{"compound": "ScNi9Sb2", "space_group": "P4/mmm", "method": "DFT (r2SCAN)", "unit cell volume (12 atoms) [Å³]": 149.9}
{"compound": "Ga₅CoZr", "space_group": "P4/mmm", "method": "mBEEF", "unit-cell volume (7 atoms) [Å³]": 110.3, "volume per atom [Å³]": 15.76}